Computed values

CdCo2P2 (space group I4/mmm), -0.75% biaxial strain in the (100) plane
functional: WC
DOS within ~0.2 eV of E$_{F}$: 0.617 states/eV per atom

Ba2IrZnO6 (space group Fm-3m)
functional: DFT (PBEsol)
DOS within ~0.2 eV of E$_{F}$: 0.393 states/eV per atom
spin polarisation in the vicinity of the Fermi level: 35.98 %
largest on-site spin moment: 1.286 μ_B

hexagonal Ti$_{5}$Nb (space group P-62m)
functional: DFT-LDA
DOS within ~0.2 eV of E$_{F}$: 1.581 states/eV per atom

tetragonal LaZr$_{5}$Al$_{4}$ (space group P4/mmm)
functional: mBEEF
DOS within ~0.2 eV of E$_{F}$: 0.722 states/eV per atom

tetragonal PdNi$_{2}$Al (space group P4/mmm), -1.5% uniaxial strain along [001]
functional: r2SCAN meta-GGA
DOS within ~0.2 eV of E$_{F}$: 0.598 states/eV per atom
Fermi velocity averaged over the Fermi surface: 3.306 10⁵ m/s
spin polarisation in the vicinity of the Fermi level: -64.36 %
largest on-site spin moment: 0.442 μ_B
energy relative to the unstrained structure: 1.262 meV per atom
stress along the uniaxial loading direction (positive for tension): -2.206 GPa

hexagonal ScAgSn (space group P-6m2)
functional: vdW-DF3-opt1
DOS within ~0.2 eV of E$_{F}$: 0.567 states/eV per atom
Fermi velocity averaged over the Fermi surface: 4.593 10⁵ m/s

orthorhombic SnHgSeTe (space group Pmc2$_{1}$)
functional: r2SCAN+rVV10
DOS within ~0.2 eV of E$_{F}$: 0.236 states/eV per atom
shear modulus (VRH average): 15.45 GPa
VRH Young's modulus: 39.98 GPa
Poisson's ratio from the Hill-averaged bulk and shear moduli: 0.294

tetragonal UAg$_{2}$Ge$_{2}$ (space group I4/mmm)
functional: r2SCAN+SOC
DOS within ~0.2 eV of E$_{F}$: 0.491 states/eV per atom
largest on-site spin moment: 2.520 μ_B
maximum magnitude of the site-projected orbital moment: 1.331 μ_B